DFT results

When Nb3Au2 on AlSb(001) is calculated with r²SCAN, the interface energy is 0.84 J/m².
When ScB$_2$ on top of Ga$_2$AsP (110) is calculated with r²SCAN, the interface energy is 0.88 J/m².
We ran r²SCAN on Cr on 3C-SiC(001) and found that its interface energy is 2.24 J/m².
We ran r²SCAN on Ti$_2$In$_5$ on top of 6H-SiC (0001) and found that its interface energy is 1.47 J/m².
We ran r²SCAN on Hf on top of SiGe (110) and found that its interface energy is -0.629 J/m².
We ran r²SCAN on VCoSi on GaN(10-10) and found that its interface energy is 2.31 J/m².
We ran r²SCAN on NbGe$_2$ on top of c-BN (001) and found that its interface energy is 4.31 J/m².
We ran r²SCAN on IrGe on top of ZnO (000-1) and found that its interface energy is 1.30 J/m².
We ran r²SCAN on Mg$_3$La on top of 6H-SiC (0001) and found that its interface energy is 1.08 J/m².